- Ni-Rh compound Ni2Rh in #71: phonons alone in PBEsol, with the spins held in order, at 300 K phonon-limited mean free path of electrons at 300 K 20.8 nm, phonon-limited resistivity at 300 K 6.10 μΩ cm